First-principles data

When C4H12I3O2S2Tl (space group C2/c) is calculated with r2SCAN+rVV10, the electric field gradient Vzz at S is -20.6 ×10²¹ V/m², the EFG asymmetry parameter η at the S site is 0.41, the S quadrupolar coupling magnitude is 34.5 MHz and the highest NQR transition frequency for S is 17.8 MHz. When orthorhombic BaGd₂O₄ (space group Pnma, orthorhombic) is calculated with r2SCAN, the electric field gradient Vzz at Ba is -8.30 ×10²¹ V/m², the EFG asymmetry parameter η at the Ba site is 0.07, the Ba quadrupolar coupling magnitude is 47.4 MHz and the highest NQR transition frequency for Ba is 23.7 MHz. We ran r2SCAN on monoclinic Br₄Cl₂Li₃Sc (space group C2, monoclinic) and found that its electric field gradient Vzz at Sc is -0.50 ×10²¹ V/m², its EFG asymmetry parameter η at the Sc site is 0.37, its Sc quadrupolar coupling magnitude is 2.69 MHz, its highest NQR transition frequency for Sc is 0.567 MHz, its electric field gradient Vzz at Cl is -3.00 ×10²¹ V/m² and its EFG asymmetry parameter η at the Cl site is 0.84. When orthorhombic K₂Mo₂NiO₈ (space group Cmce, orthorhombic) is calculated with r2SCAN+U, the electric field gradient Vzz at Ni is 0.71 ×10²¹ V/m², the EFG asymmetry parameter η at the Ni site is 0.54, the Ni quadrupolar coupling magnitude is 2.77 MHz and the highest NQR transition frequency for Ni is 1.45 MHz. When trigonal Br₆InRbZr (space group P3̄1c, trigonal) is calculated with r2SCAN+rVV10, the electric field gradient Vzz at Rb is 1.44 ×10²¹ V/m², the EFG asymmetry parameter η at the Rb site is 0.00, the Rb quadrupolar coupling magnitude is 4.65 MHz, the highest NQR transition frequency for Rb is 2.33 MHz, the electric field gradient Vzz at In is 2.18 ×10²¹ V/m² and the EFG asymmetry parameter η at the In site is 0.00. We ran r2SCAN on monoclinic NbPt₄Zr (space group C2/m, monoclinic) and found that its electric field gradient Vzz at Zr is -1.46 ×10²¹ V/m², its EFG asymmetry parameter η at the Zr site is 0.44, its Zr quadrupolar coupling magnitude is 6.23 MHz, its highest NQR transition frequency for Zr is 1.80 MHz, its electric field gradient Vzz at Nb is 1.50 ×10²¹ V/m² and its EFG asymmetry parameter η at the Nb site is 0.54. We ran r2SCAN on SrNiP (space group P213) and found that its electric field gradient Vzz at Sr is -1.54 ×10²¹ V/m², its EFG asymmetry parameter η at the Sr site is 0.00, its Sr quadrupolar coupling magnitude is 11.4 MHz, its highest NQR transition frequency for Sr is 1.90 MHz, its electric field gradient Vzz at Ni is 1.83 ×10²¹ V/m² and its EFG asymmetry parameter η at the Ni site is 0.00. When monoclinic Au₄Sb₂Sn (space group C2/c, monoclinic) is calculated with r2SCAN, the electric field gradient Vzz at Sn is 14.6 ×10²¹ V/m², the EFG asymmetry parameter η at the Sn site is 0.53, the electric field gradient Vzz at Sb is -7.20 ×10²¹ V/m², the EFG asymmetry parameter η at the Sb site is 0.32, the Sb quadrupolar coupling magnitude is 94.5 MHz and the highest NQR transition frequency for Sb is 27.8 MHz.